A 2D sheet of monoclinic Bi3SbTe6 (space group Cm) (1L) was studied in rev-vdW-DF2, where its cleavage energy equals 0.35 J m⁻².
Within r2SCAN+D3(BJ), a 2D sheet of trigonal ZrMo2O8 (space group P-3m1) (1L) is found to have a cleavage energy of 0.47 J m⁻².
A sheet of Ga2SeS (space group P3m1) (1 layer) was studied in PBE+D3(BJ), where its cleavage energy equals 0.30 J m⁻².
Within rVV10, a 2D sheet of monoclinic SnGeSb4Se4Te4 (space group Cm) (2L) is found to have a cleavage energy of 0.47 J m⁻².
A sheet of InSbSeTe2 (space group R3m) (1 layer) was studied in PBE+D3(BJ), where its cleavage energy equals 0.46 J m⁻².
Within PBE+D3(BJ), a 2D sheet of rhombohedral GeCrTe3 (space group R-3) (1L) is found to have a cleavage energy of 0.44 J m⁻².
Within DFT (LDA), a sheet of ZrSSe (space group P-3m1) (4 layers) is found to have a cleavage energy of 0.24 J m⁻².
Within rev-vdW-DF2, a 2D sheet of alpha-PbO (2L) is found to have a cleavage energy of 0.29 J m⁻².
Within rev-vdW-DF2, a 2D sheet of beta-ZrNCl (2L) is found to have a cleavage energy of 0.23 J m⁻².
Within PBE+D3(BJ), a 2D sheet of α-TiNI (2L) is found to have a cleavage energy of 0.33 J m⁻².
Within PET-OMAD-S+D3(BJ) (machine-learned potential), a 2D sheet of monoclinic Ge2AsP (space group Cm) (1L) is found to have a cleavage energy of 0.71 J m⁻².
A 2D sheet of rhombohedral BiSbSe3 (space group R3m) (2L) was studied in DFT-PBE (remark: doubtful: it includes the strain energy of another functional's geometry), where its cleavage energy equals -0.06 J m⁻².
A 2D sheet of orthorhombic BN (space group Fmm2) (4L) was studied in rev-vdW-DF2, where its cleavage energy equals 0.37 J m⁻².
Within PBE+D3(BJ), a 2D sheet of monoclinic TaMoS4 (space group Pm) (2L) is found to have a cleavage energy of 0.63 J m⁻².
Within PBE+D3(BJ), a 2D sheet of rhombohedral MgAl2S4 (space group R-3m) (2L) is found to have a cleavage energy of 0.29 J m⁻².
A 2D sheet of rhombohedral NbSSe (space group R3m) (1L) was studied in PBE+D3(BJ), where its cleavage energy equals 0.59 J m⁻².
A 2D sheet of rhombohedral GeSb2SeTe3 (space group R3m) (2L) was studied in DFT (LDA), where its cleavage energy equals 0.53 J m⁻².
Within PBE+D3(BJ), a 2D sheet of monoclinic Hf3TaSSe7 (space group Cm) (2L) is found to have a cleavage energy of 0.49 J m⁻².
A sheet of HfSnSe3Te (space group Cm) (1 layer) was studied in PBE+D3(BJ), where its cleavage energy equals 0.37 J m⁻².
Within PET-OMat-S+D3(BJ) (machine-learned potential), a 2D sheet of monoclinic W3S5Te (space group Cm) (2L) is found to have a cleavage energy of 0.53 J m⁻².
A 2D sheet of monoclinic HfTiS2Se2 (space group Pm) (2L) was studied in rev-vdW-DF2, where its cleavage energy equals 0.38 J m⁻².
A 2D sheet of rhombohedral In2S3 (space group R-3m) (1L) was studied in PET-OMat-S+D3(BJ) (machine-learned potential), where its cleavage energy equals 0.34 J m⁻².
A sheet of Zn2PBr (space group R3m) (3 layers) was studied in PBE+D3(BJ), where its cleavage energy equals 0.32 J m⁻².
Within r2SCAN+rVV10, a 2D sheet of rhombohedral SnPS3 (space group R-3) (1L) is found to have a cleavage energy of 0.23 J m⁻².
Within PET-OMAD-S+D3(BJ) (machine-learned potential), a sheet of Sb2Se2Te (space group R3m) (3 layers) is found to have a cleavage energy of 0.74 J m⁻².
A sheet of PdNb2O3S3 (space group Cm) (2 layers) was studied in PBE+D3(BJ), where its cleavage energy equals 0.45 J m⁻².
A 2D sheet of triclinic MnSb2F12 (space group P-1) (1L) was studied in r2SCAN+rVV10, where its cleavage energy equals 0.28 J m⁻².
A sheet of TaS2 (space group R-3m) (2 layers) was studied in PBE+D3(BJ), where its cleavage energy equals 0.62 J m⁻².
A sheet of SbP2 (space group P21/m) (1 layer) was studied in DFT (LDA), where its cleavage energy equals 0.66 J m⁻².
A 2D sheet of trigonal PtS2 (space group P-3m1) (4L) was studied in PBE+D3(BJ), where its cleavage energy equals 0.62 J m⁻².
Within DFT-PBEsol, a 2D sheet of rhombohedral ScSbSTe2 (space group R3m) (2L) (remark: doubtful: it includes the strain energy of another functional's geometry) is found to have a cleavage energy of 0.50 J m⁻².
A 2D sheet of orthorhombic CrOCl (space group Pmmn) (2L) was studied in vdW-DF-C09, where its cleavage energy equals 0.32 J m⁻².